rhombohedral Cr3Mg2S8Sc (space group R-3m); r2SCAN+rVV10, at 300 K with vibrations; equilibrium volume at 300 K (r2SCAN + phonons) 19.50 Å³/atom